DFT results

| formula | space group | case | theory | remark | result |
|---|---|---|---|---|---|
| InSbTe3 | P21/m | temperature: 300 | r2SCAN+rVV10 | without scattering by electrons | lattice thermal conductivity in r2SCAN with dispersion forces at 300 K in the best direction 1.7 W/(m K); mean lattice thermal conductivity with one isotope of each element at 300 K by the Boltzmann equation in r2SCAN 1.20 W/(m K); lattice thermal conductivity along a at 300 K by the Boltzmann equation in r2SCAN 1.44 W/(m K); lattice thermal conductivity along b at 300 K by the Boltzmann equation in r2SCAN 1.65 W/(m K); lattice thermal conductivity along c at 300 K by the Boltzmann equation in r2SCAN 0.51 W/(m K) |
| PdTa₂ | #139 | - | PET-OMat-S (machine-learned potential) | - | lowest optical phonon at the zone centre (negative if imaginary) 84.20 cm⁻¹ |
| CuFe₈Nb₃ | #160 | - | DFT-r2SCAN | - | states at the Fermi level 0.79 per eV per atom |
| Ca₂PN₃(0 1 0) | #64 | - | DFT-r2SCAN | - | surface ionization energy 2.3 eV |
| I-42d CuInS2(110) on P-4m2 Si3Ge(112) [diamond structure (110)] | - | - | r2SCAN+rVV10 with dielectric-dependent hybrid r2SCAN band edges | not checked against measurements | valence offset (film less substrate) -0.67 eV; conduction offset (film less substrate) -0.31 eV |
| Os₃MgK₂O₁₂ | #166 | - | DFT-HSE06 | - | sizes of the largest moments within atomic spheres (Os) 0.32 μB; sizes of the largest moments within atomic spheres (O) 0.12 μB |
| Au₂Na₄SbP | #38 | - | DFT-r2SCAN | - | distance to the next valence band 0.10 eV |
| Ba2SH2 | P-3m1 | at 8 GPa | BLYP | - | calculated smallest direct gap 2.276 eV |
| ordered Sr₂Sb₀.₅As₀.₅ | #123 | - | r2SCAN+rVV10 | - | unscreened plasma energy of free electrons 3.00 eV; lowest plasmon 1.08 eV; width of clear window above plasmon 0.16 eV; sunlight absorbed by an opaque piece 71 %; daylight through a 10 nm film 72 %; width of hyperbolic range 0.00 eV |
| Mg5SSe4 | R3m | - | r2SCAN-L | - | mean electron mass 0.23 electron masses |
| Ga₃Fe | #136 | lead replacing gallium (Pb_Ga) (2-fold site), 4.17% Pb | DFT-r2SCAN | doubtful | net spin moment of the cell 1 μB; largest spin moment on one atom 0.782 μB |
| Al₄P₃Bi | #160 | - | PET-MAD-S 1.6 (machine-learned potential) | - | elastic constant C44 33.78 GPa; Poisson's ratio (Hill average) 0.275; longitudinal speed of sound in a polycrystal 5.648 km/s; transverse speed of sound in a polycrystal 3.144 km/s; elastic Debye temperature 366.6 K |